Simulation summary

Calculations on chalcopyrite silver aluminum selenide [I4̄2d, no. 122] with r2SCAN yield a volume of the conventional unit cell (16 atoms) of 394.5 Å³.